First-principles data

crystal & space group & system & method & result \\
\hline
Sr2SeI2 & P-3m1 & - & r2SCAN+rVV10 & E_onset (α = 10 μm⁻¹) 3.965 eV; optical reflectivity at a wavelength of 589 nm 12.96 %; n(589 nm) 2.125; absorption index k at 589 nm 0.000; n(193 nm) 2.359; absorption index k at 193 nm 1.431 \\
PuNi4 & C2/m & - & r2SCAN & incompressibility 153 GPa \\
Sc4CTe2S & P2/m & - & r2SCAN & shear modulus 62.7 GPa; Young's modulus 153 GPa; Poisson ratio 0.22; D_calc 4.99 g/cm³; bulk modulus −V(∂P/∂V) 90.9 GPa; universal anisotropy index A^U 0.11 \\
Y3AgAl3 & C2/m & - & r2SCAN & magnetisation μ_0M 0.041 T; electron spin polarisation at ε_F 14 % \\
In2Te5 & I4/m & - & r2SCAN+rVV10 & elastic constant C11 44.9 GPa; elastic constant C12 4.6 GPa; elastic constant C13 9.8 GPa; elastic constant C33 60.2 GPa; elastic constant C44 13.9 GPa; elastic constant C66 16.4 GPa \\
zero-dimensional perovskite Cs4PbBr6 & R-3c & neutral Cs vacancy, site 6a at 0 0 0.25, Cs-rich & r2SCAN+rVV10 & formation enthalpy 4.71 eV \\
PdGaF6 & P-1 & at 300 kelvin & r2SCAN & κ_L 9.7 W/m-K; lattice thermal conductivity κ_l in the absence of isotopic disorder 9.7 W/m-K; polycrystalline lattice thermal conductivity (100 nm grain size) 6.8 W/m-K; lattice thermal diffusivity 3.4 mm²/s; constant-volume heat capacity 2.85 MJ/(m³ K); heat-capacity-weighted anharmonic linewidth-to-frequency ratio in percent 2.7 \\
CaZr5N6 & C2/m & - & r2SCAN & resistivity–mean free path product along the worst axis 15.7 ×10⁻¹⁶ Ω m² \\
high-temperature monoclinic BiPO4 & - & H at an interstitial site & r2SCAN with HSE06 band edges & (1+/1-) level relative to the valence band maximum 3.74 eV; (1+/1-) level's depth below the conduction band minimum 1.55 eV \\
SrLu3GaSiO9 & P21/c & - & r2SCAN & calculated VBM–CBM gap 4.38 eV \\
Hg3GeSe4 & C2 & - & HSE06+D3(BJ) & average volume per atom 26.6 Å3/atom \\
Cd4HgSe5 & I4/mmm & - & r2SCAN & D_calc 7.475 g/cm³; average nearest-neighbor distance ⟨d_NN⟩ 2.836 Å; lattice parameter a 4.015 Å; unit-cell parameter c 28.81 Å; mean Cd-site bond distance (CN = 6) 2.848 Å \\
SnB12Cl12 & R3 & - & r2SCAN & heat of formation -0.83 eV atom⁻¹ \\
SrMg2As2 & P-3m1 & - & MACE-MPA-0 (machine-learned potential) & average volume per atom 25.4 Å3/atom \\
CaFe2O4-type BaGd2O4 & - & at 300 kelvin & r2SCAN & κ_L 4.5 W/m-K; lattice thermal conductivity κ_l in the absence of isotopic disorder 4.6 W/m-K; polycrystalline lattice thermal conductivity (100 nm grain size) 3.2 W/m-K; lattice thermal diffusivity 2.0 mm²/s; constant-volume heat capacity 2.22 MJ/(m³ K); heat-capacity-weighted anharmonic linewidth-to-frequency ratio in percent 2.6 \\
Ge3MoN4 & Pmc21 & - & r2SCAN & heat of formation -0.24 eV atom⁻¹ \\
ScGaO3 & Pna21 & - & r2SCAN & shear modulus 71 GPa; Young's modulus 187 GPa \\
defect chalcopyrite MnGa2S4 & - & - & r2SCAN & 1D u_rms(Mn) at 0 K 0.051 Å; 1D u_rms(Ga) at 0 K 0.044 Å; 1D u_rms(S) at 0 K 0.053 Å \\
Ca4Ni2Ga3 & C2/m & - & r2SCAN & DOS(E_F) 0.46 per eV per atom \\
ordered Cs1.5Li0.5MgCl4 & P-3m1 & - & r2SCAN+rVV10 & mean Bader basin volume V_Bader of Cs 37.9 Å³; mean Bader basin volume V_Bader of Li 3.8 Å³; mean Bader basin volume V_Bader of Mg 5.9 Å³; mean Bader basin volume V_Bader of Cl 36.4 Å³ \\
Ba2MgAsP & Cmc21 & - & r2SCAN+rVV10 & average second-order on-site IFC of Ba atoms 72 N/m; average second-order on-site IFC of Mg atoms 73 N/m; average second-order on-site IFC of As atoms 78 N/m; average second-order on-site IFC of P atoms 86 N/m \\
La6Al2GeS14 & P3 & - & r2SCAN & incompressibility 61 GPa \\
Tl2PbZrSe4 & C2/c & - & r2SCAN+rVV10 & mean Bader basin volume V_Bader of Tl 30.0 Å³; mean Bader basin volume V_Bader of Pb 25.1 Å³; mean Bader basin volume V_Bader of Zr 13.9 Å³; mean Bader basin volume V_Bader of Se 31.5 Å³ \\
Ca2Pd2Ge & C2/c & - & r2SCAN & heat of formation -0.80 eV atom⁻¹ \\